Simulation summary

Ba2UHfO6 (space group Fm-3m) / r2SCAN / ΔHf -3.5 eV atom⁻¹
KAu5 (space group P6/mmm) / r2SCAN / ΔHf -0.2 eV atom⁻¹
Zr3In (space group I4/mmm) / r2SCAN / ΔHf -0.3 eV atom⁻¹
Ac3Ir (space group C2/m) / r2SCAN / ΔHf -0.5 eV atom⁻¹